Calculated properties

r2SCAN predicts that a-Co₀.₇₆Sc₀.₁₁Si₀.₁₃ (remark: a learned potential made the glass; this method failed its lab check) has a vibrational thermal conductivity at 300 K of 0.83 W/(m K).

r2SCAN gives Fe–Nb–Cu–Si–B metallic glass (79 at.% Fe, 2 at.% Nb, 1 at.% Cu, 4 at.% Si and 14 at.% B) (remark: a learned potential made the glass; this method failed its lab check) a vibrational thermal conductivity at 300 K of 0.95 W/(m K).